Calculated properties

Task: estimate the r²SCAN result for the (010) surface of Fe14CoSi in Cmmm.
Answer: surface formation energy 2.5 J/m2